First-principles data

HSE06 predicts that trigonal Sr3Mg2Cu2As4 [P-3m1] has a cell volume V (Z = 1) of 261.9 Å³.
WC predicts that triclinic Cd2MgZn3S2Se4 [P1] has a cell volume V of 283.3 Å³ and a number of atoms in the cell of 12.
rVV10 predicts that Ag2TeI6 [R-3] has a cell volume V (hexagonal axes) of 971.7 Å³ and a number of atoms in the cell of 27.
vdW-DF2 predicts that tetragonal iron digermanide [I4/mcm] has a cell volume V of 195.7 Å³ and a number of formula units Z of 4.
r2SCAN+rVV10 gives monoclinic Tl2BiNpS4 [P2/m] a cell volume V (Z = 1) of 216.2 Å³.
r2SCAN+rVV10 gives triclinic Ni5Zr3Te6 [P1] a cell volume V (14 atoms) of 313.2 Å³.
r²SCAN predicts that triclinic Cu2ZnTcO6 [P-1] has a cell volume V (Z = 2) of 228.2 Å³ and a volume per atom of 11.41 Å³.
r2SCAN+rVV10 gives monoclinic Sn3GeTe4 [Cm] a cell volume V of 492.5 Å³ and a number of formula units Z of 2.
GGA-PBEsol gives tetragonal RhNiIn2 [P4/mmm] a cell volume V (4 atoms) of 62.80 Å³.
GGA-PBE gives Ho2Ni3Ge2 [Pmma] a cell volume V (14 atoms) of 239.7 Å³ and a volume per atom of 17.12 Å³.
r²SCAN predicts that tetragonal TiNbMoRh [P4mm] has a cell volume V (4 atoms) of 63.08 Å³.
GGA-PBE predicts that orthorhombic Mn2Ru3Si3 [Pbam] has a cell volume V of 205.1 Å³, a number of atoms in the cell of 16 and a volume per atom of 12.82 Å³.
r²SCAN gives rhombohedral SrEuS2 [R-3m] a cell volume V (hexagonal axes, Z = 3) of 319.0 Å³.
r²SCAN gives bcc elemental tantalum a cell volume V of 36.35 Å³ and a number of atoms in the cell of 2.
HSE06 predicts that anti-K2NiF4-type K4OBr2 has a cell volume V of 448.3 Å³, a number of formula units Z of 2 and a volume per atom of 32.02 Å³.
r²SCAN predicts that TiMnFe4Si2 [P4/mmm] has a cell volume V (8 atoms) of 87.84 Å³.